[HSE] KLiTe (space group P4/nmm, tetragonal): unit cell volume = 179.9 Å³, number of formula units Z = 2, volume per atom = 29.98 Å³
[rev-vdW-DF2] Sb4P2TeS3 (space group Cm, monoclinic): unit cell volume (20 atoms) = 498.5 Å³
[GGA-PBE] rhombohedral LAO: unit cell volume (hexagonal axes, Z = 6) = 336.1 Å³
[r²SCAN] KCa2LaFe2O6(TeO3) (space group P21, monoclinic): unit-cell volume (Z = 2) = 467.5 Å³, volume per atom = 14.61 Å³